FeNiPt (space group #151) by DFT-r2SCAN -> volume of the conventional unit cell (Z = 3) 115.4 Å³
HfZr2S2Te3Se (space group #8) by HSE06+D3(BJ) -> unit cell volume 463.1 Å³, number of formula units Z 2, volume per atom 25.73 Å³
Ta3V3B8 (space group #8) by DFT-PBEsol -> unit cell volume (28 atoms) 261.6 Å³
Mn3SnGe2 (space group #191) by SevenNet-l3i5 (machine-learned potential) -> cell volume 97.85 Å³, number of atoms in the cell 6
HfZrW2O8 (space group #21) by DFT-PBEsol -> cell volume V 298.9 Å³, number of formula units Z 2
LiBeN (space group #14) by DFT-r2SCAN -> conventional cell volume 100.8 Å³, number of formula units Z 4
CuAu4Al2 (space group #166) by DFT-r2SCAN -> unit-cell volume (hexagonal axes) 345.2 Å³, number of atoms in the cell 21, volume per atom 16.44 Å³
FrRbTe (space group Pnma) by r2SCAN+rVV10 -> cell volume V 584.4 Å³, number of formula units Z 4, volume per atom 48.70 Å³